Computed values

MgAg₆Zn₆ in #71 / DFT (r2SCAN) / unit cell volume (Z = 2): 420.7 Å³ / volume per atom: 16.18 Å³
B₃AsO₆ in #5 / DFT (r2SCAN) / cell volume (Z = 2): 214.8 Å³
GeSiO₄ in #7 / DFT-PBEsol / cell volume V: 183.0 Å³ / number of formula units Z: 2
Ca₃Fe₃N₅ in #2 / DFT (r2SCAN) / unit-cell volume (Z = 2): 292.2 Å³
MgInAlO₄ in #74 / SevenNet-0+D3(BJ) (machine-learned potential) / conventional cell volume (28 atoms): 316.5 Å³
In₄Al₂As₅Sb in #8 / DFT (r2SCAN) / volume of the unit cell (Z = 2): 660.3 Å³
TiMo₂ in #139 / r2SCAN+SOC / volume of the conventional unit cell: 94.23 Å³ / number of atoms in the cell: 6
Mo2In in P-3m1 / DFT (r2SCAN) / unit cell volume (3 atoms): 51.30 Å³
spinel ZnIn2O4 in Fd-3m / DFT-PBEsol / unit cell volume: 713.0 Å³ / number of atoms in the cell: 56
2H-BaNiO₃ / DFT (r2SCAN) / unit cell volume: 132.1 Å³ / number of atoms in the cell: 10 / volume per atom: 13.21 Å³
RuCo₂PtSi₈ in #160 / DFT-PBE / volume of the conventional unit cell (hexagonal axes): 512.4 Å³ / number of formula units Z: 3
TcF₄ in #121 / DFT (r2SCAN) / unit cell volume: 294.4 Å³ / number of formula units Z: 4
VMoCSi in #156 / DFT-PBEsol / unit cell volume: 46.71 Å³ / number of atoms in the cell: 4
AlIn₂Ga₅As₇Sb in #6 / DFT (r2SCAN) / unit-cell volume: 399.4 Å³ / number of formula units Z: 1
Nb₂As in #139 / MS-B86bl / unit-cell volume: 204.6 Å³ / number of atoms in the cell: 12
NbO in #221 / DFT (r2SCAN) / unit cell volume: 75.01 Å³ / number of formula units Z: 3 / volume per atom: 12.50 Å³
BaLu₂O₄ in #62 / DFT (r2SCAN) / unit cell volume: 415.2 Å³ / number of formula units Z: 4
Fe₄ZnGaN₂ in #187 / DFT-PBEsol (remark: doubtful: it relaxed to a cell whose proportions differ from the given one's by over 8%) / cell volume V: 82.55 Å³ / number of formula units Z: 1
Au₂HfO₅ in #31 / DFT (r2SCAN) / cell volume V (32 atoms): 405.1 Å³
Na₂HfMoO₆ in #146 / PET-MAD-S 1.6+D3(BJ) (machine-learned potential) / unit-cell volume (hexagonal axes, 30 atoms): 353.6 Å³
Na2CrO4 in I-42m / DFT (r2SCAN) / cell volume (Z = 2): 243.0 Å³ / volume per atom: 17.35 Å³
Li2ZnCl4 in Fd-3m / SevenNet-l3i5 (machine-learned potential) / unit cell volume (56 atoms): 1141 Å³
TiIr₄Al₃ in #123 / DFT (r2SCAN) / volume of the unit cell (8 atoms): 111.3 Å³
PbSn in #71 / r2SCAN+rVV10 / unit cell volume (4 atoms): 117.4 Å³